Calculations on PrP<sub>5</sub> in P2<sub>1</sub>/m with HSE06 yield an equilibrium electron-hole pair density of the undoped crystal at 300 K of 5e+14 per cm³, an equilibrium electron-hole pair density of the undoped crystal at 600 K of 2.5e+17 per cm³ and an equilibrium electron-hole pair density of the undoped crystal at 900 K of 2.8e+18 per cm³.